Ti₆RuAlC₄ in P-6m2 | GGA-PBEsol | lowest optical-branch frequency at the BZ center (negative for an imaginary mode) 61.28 cm^-1 | phonon resistivity ρph perpendicular to c at T = 300 K 24.94 μΩ cm | ρph(300 K) along c 72.65 μΩ cm | λ 0.364 | electron mean free path at 300 K 7.212 nm
Fd-3m Ge(111) on P63/mmc Zr2N2S(0001) | r2SCAN+rVV10 with HSE06 band edges | valence band lineup (Ge measured from Zr₂N₂S) 1.19 eV | conduction band lineup (Ge measured from Zr₂N₂S) 0.43 eV
ErCr₄Al₈ in I4/mmm | r²SCAN | mean-field transition temperature TMF without 4f moments 2790 K | Curie-Weiss temperature ΘCW (4f moments not included) -1560 K | bandwidth of the spin-wave dispersion 602 meV
CrSiF₆ in P-1 | r2SCAN+U shifted to the HSE06 gap | refractive index n (λ → ∞) 1.42 | high-frequency dielectric constant ε∞ 2.01 | index of refraction at 589 nm 1.42 | birefringence Δn at long wavelengths 0.012 | birefringence at 589 nm 0.012 | Abbe number Vd 100
TiRu6Al5 in Cmmm, (010) surface, 12.7 Å film | r²SCAN | mean nearest-neighbor separation 2.569 Å | film thickness (nucleus to nucleus) 10.55 Å | shortest interatomic distance 2.552 Å
HgIn2Se4 in I-4 | HSE | lattice parameter a 5.952 Å | lattice constant c 11.682 Å; vs lab value: a = 5.75, c = 11.7 Å (defect chalcopyrite, 298 K)
YAgO₂ in P6₃/mmc | r²SCAN | bulk modulus B 116 GPa
BaZn₂Si₂O₇ in Cmcm | r2SCAN+U, at the ground state's structure | estimated energy separation from the Ce³⁺ 5d state to the conduction band minimum 0.08 eV
Sr₃CuFe₂O₉ in P-3m1 | r2SCAN+U | average Bader volume of Sr 15.1 Å³ | average Bader volume of Cu 7.6 Å³ | average Bader volume of Fe 6.5 Å³ | average Bader volume of O 11.7 Å³
AgTaS₃ in Pnma | r²SCAN | electron band mass 1.60 m₀
beta-HfB₂O₅, electrons in the conduction band | r2SCAN + spin-orbit coupling | highest power factor normalised by the relaxation time at 300 K 7.7 ×10¹⁰ W/(m K² s) | highest power factor normalised by the relaxation time at 600 K 17 ×10¹⁰ W/(m K² s) | highest power factor normalised by the relaxation time at 900 K 22 ×10¹⁰ W/(m K² s)
C₁₉H₁₁N₃ in P-1 | r2SCAN+rVV10 | E_hull 328 meV per atom | E_coh per atom 5.48 eV/atom | theoretical density 1.38 g/cm^3
TaW₄MoP₆ in P3m1 | GGA-PBEsol | density of states N(E) averaged over approximately EF ± 0.4 eV 0.796 states/eV per atom
Fe2B in Fddd | r2SCAN + spin-orbit coupling | μ₀M_spin 1.99 T; vs lab value: Fe2B (I4/mcm): saturation magnetisation = 1.51 T (293 K)
C₉H₉Br₂CuN₂ in C2/m | r2SCAN+rVV10 | electron effective mass me* at 18° to [10−1] 3.0 m₀ | conduction-band effective mass along b 4.5 m₀ | conduction-band effective mass along the [101] axis 14 m₀
CaHf₁₅O₃₁ in P1 | r2SCAN+rVV10 | net spin moment 0.00 μB/atom
ZrS₂ in R-3m, positive charge carriers (holes) | r2SCAN + spin-orbit coupling (remark: The undoped crystal's own electrons and holes change the coefficient by 10 μV/K or more up to 10¹⁸ per cm³ at 900 K, and the second set's often at heavier doping and lower temperature too. Those values hang on the gap, and on giving electrons and holes the same relaxation time. r2SCAN usually makes a gap too narrow. HSE06 gives these bands a gap of 1.58 eV) | Seebeck coefficient at 900 K and a carrier concentration of 1e+18 cm⁻³ 545 μV/K | Seebeck coefficient at 900 K and a carrier concentration of 1e+19 cm⁻³ 524 μV/K | Seebeck coefficient at 900 K and a carrier concentration of 1e+20 cm⁻³ 329 μV/K | Seebeck coefficient at 900 K and a carrier concentration of 1e+21 cm⁻³ 148 μV/K
CaMgB₁₄ in Imma, (0 1 0) slab, outermost layer B, subsurface B and 3 B, from the bulk band edges | r²SCAN | surface electron affinity χ 3.57 eV
Mg₄Ga₂SiB₂ in P-6m2 | r2SCAN, from the optical spectrum | Drude plasma frequency 7.70 eV
Sr₃Cr₂O₈ in P-1 | HSE | size of the largest magnetic moment inside any chromium atomic sphere 0.77 μB
SrDyAl₃O₇ in Cmm2 | r²SCAN | effective hole mass along the crystallographic c axis 2.8 m₀ | hole eff. mass (b direction) 7.5 m₀
P63/mmc Mg(10-11) on R32 Ga7Te10(01-12) | r2SCAN+rVV10 | shortest nearest-neighbour distance across the interface 2.69 Å | interface dipole barrier -0.950 eV
SrSc2Se4 in P2/m | r2SCAN+rVV10 | volume per atom 26.8 Å^3/atom
Sc₅CoPt₂In₂ in P4/mbm | r²SCAN | partial DOS of Sc 3d states at EF per eV and Sc atom 0.67 | partial DOS of Co 3d states at EF per eV and Co atom 0.46 | partial DOS of Pt 5d states at EF per eV and Pt atom 0.092 | partial DOS of In 5s states at EF per eV and In atom 0.052 | partial DOS of In 5p states at EF per eV and In atom 0.36
Nb₂MoWPt₂Al₁₀ in Fmm2, under 10 GPa pressure | WC | density of states N(E) averaged over approximately EF ± 0.4 eV 0.426 states/eV per atom
Y3Zr2N4 in C2/m, (31-2) surface | r²SCAN | WF 2.71 eV
Nb₆SnTe in Pm-3 | r²SCAN | Te 5s PDOS per atom integrated over occupied states 1.5 | EF-referenced center of mass of the occupied Te 5s partial DOS -13.31 eV | Te 5p PDOS per atom integrated over occupied states 3.9 | EF-referenced center of mass of the occupied Te 5p partial DOS -5.50 eV
Ag₂Au₂Br₃Cl₅ in P1 | r2SCAN+D3(BJ) | theoretical density 5.556 g/cm^3 | mean nearest-neighbor separation 2.412 Å | lattice parameter a 4.113 Å | unit-cell edge length b 6.661 Å | lattice constant c 11.91 Å | average distance from Cl to the nearest atom 2.316 Å
PdAl₂ in Pnma | r²SCAN | elastic constant C44 72.2 GPa | elastic constant C55 48.8 GPa | elastic constant C66 57.5 GPa
C₁₁H₉Cl₂NO₆ in P-1 | r2SCAN+rVV10 shifted to the HSE06 gap | n (λ = 589 nm, E nearly ⊥ bc) 1.74 | n (λ = 589 nm, E at 16° to b) 2.02 | refractive index at 589 nm at 14° to the c axis 2.42
C₁₂H₂₄Ca₂N₆NiO₂₄ in P-1 | r2SCAN+U+rVV10 | opposite-spin valence band edge below the VBM 0.74 eV | spin splitting between the conduction band edges 0.02 eV
KCoAu3(CN)6 in P312 | r²SCAN | electron mass m* in the basal (ab) plane 6.2 m₀ | electron effective mass along [001] 1.8 m₀